First-principles data

RbSbAs2O8 in R-3 was studied in r2SCAN, where its hull distance equals 0.0 meV per atom, its E_coh equals 4.17 eV/atom, its density equals 4.20 g/cc and its formation energy with SOC equals -1.522 eV/atom.

Within r2SCAN+rVV10, AmK3As2S8 in C2/c is found to have a hull distance of 10 meV per atom, an E_coh of 3.58 eV/atom, a density of 3.36 g/cc and a formation energy with SOC of -1.005 eV/atom.

CsBr4Cl in I4_1/amd was studied in r2SCAN+rVV10, where its hull distance equals 65 meV per atom, its E_coh equals 2.09 eV/atom and its density equals 3.65 g/cc.

Mg31ZnO32 in Pm-3m was studied in r2SCAN, where its hull distance equals 3 meV per atom, its E_coh equals 5.20 eV/atom and its density equals 3.71 g/cc.

Within r2SCAN+rVV10, NaAg5Cl12 in P-1 is found to have a hull distance of 29 meV per atom, an E_coh of 2.52 eV/atom and a density of 3.77 g/cc.

Within r2SCAN+rVV10, BeFr2Se2 in C2/m is found to have a hull distance of 0.0 meV per atom, a density of 5.17 g/cc and a formation energy with SOC of -1.158 eV/atom.

Cu3YTe3 in Pnnm was studied in r2SCAN, where its hull distance equals 15 meV per atom, its E_coh equals 3.87 eV/atom, its density equals 6.52 g/cc and its formation energy with SOC equals -0.630 eV/atom. In the lab, Cu3YTe3 (trigonal, P-3) shows a density of 6.3 g/cm³ (X-ray).

Within r2SCAN+rVV10, ZnSeBr in P2/m is found to have a hull distance of 47 meV per atom, an E_coh of 2.69 eV/atom and a density of 4.76 g/cc.

Within r2SCAN+rVV10, C10S2Cl6 in Pc is found to have a hull distance of 144 meV per atom, an E_coh of 5.07 eV/atom and a density of 2.18 g/cc.

Within r2SCAN, ZrHf3O8 in P1 is found to have a hull distance of 20 meV per atom, an E_coh of 7.73 eV/atom, a density of 9.33 g/cc and a formation energy with SOC of -3.763 eV/atom.

Sr3Se2S in P-3m1 was studied in r2SCAN+rVV10, where its hull distance equals 5 meV per atom, its E_coh equals 4.80 eV/atom and its density equals 4.28 g/cc.

Np2OBr8 in Immm was studied in r2SCAN+rVV10, where its hull distance equals 111 meV per atom, its E_coh equals 3.72 eV/atom, its density equals 4.72 g/cc and its formation energy with SOC equals -1.507 eV/atom.

Within r2SCAN, ZnSO4 in Cmcm is found to have a hull distance of 0.0 meV per atom, an E_coh of 4.20 eV/atom and a density of 4.03 g/cc. As measured, ZnSO4 (Pnma) has a cohesive energy of 2389 kJ/mol, or 4.1267 eV per atom (atomisation enthalpy at 298 K) and a density of 3.8 g/cm³.

Np3ScK2O12 in C2/m was studied in r2SCAN+U, where its hull distance equals 92 meV per atom and its density equals 5.29 g/cc.

Ga3Ru in P4_2/mnm was studied in r2SCAN, where its hull distance equals 0.0 meV per atom, its E_coh equals 4.10 eV/atom and its density equals 7.34 g/cc.

AlH4 in P-31m was studied in r2SCAN+rVV10, where its hull distance equals 47 meV per atom, its E_coh equals 2.63 eV/atom and its density equals 0.87 g/cc.

TiMnCaSrO6 in P2_1 was studied in r2SCAN+U, where its hull distance equals 12 meV per atom and its density equals 4.88 g/cc.

Within r2SCAN, AlSrH4I in C2/m is found to have a hull distance of 34 meV per atom, an E_coh of 2.89 eV/atom, a density of 3.17 g/cc and a formation energy with SOC of -0.606 eV/atom.

Within r2SCAN, TaBiO4 in Pnc2 is found to have a hull distance of 61 meV per atom, an E_coh of 5.97 eV/atom, a density of 9.16 g/cc and a formation energy with SOC of -2.276 eV/atom. In the lab, TaBiO4 (phase not stated) shows a density of 9.149 g/cm³ (from XRD lattice parameters).

Within r2SCAN+rVV10, Fr3SiSe3 in C2/m is found to have a hull distance of 0.0 meV per atom, a density of 5.65 g/cc and a formation energy with SOC of -1.208 eV/atom.

Within r2SCAN+rVV10, CuRa2Cl6 in P2_1/c is found to have a hull distance of 13 meV per atom, an E_coh of 3.94 eV/atom, a density of 4.65 g/cc and a formation energy with SOC of -2.233 eV/atom.

TlGaSb2O8 in Cmmm was studied in r2SCAN, where its hull distance equals 50 meV per atom, its E_coh equals 4.20 eV/atom, its density equals 7.47 g/cc and its formation energy with SOC equals -1.457 eV/atom.

PuCa2SrO6 in R3 was studied in r2SCAN, where its hull distance equals 68 meV per atom, its E_coh equals 5.69 eV/atom, its density equals 5.51 g/cc and its formation energy with SOC equals -3.116 eV/atom.

Within r2SCAN, PuCe3O8 in Cmmm is found to have a hull distance of 4 meV per atom, an E_coh of 6.84 eV/atom, a density of 8.23 g/cc and a formation energy with SOC of -3.694 eV/atom.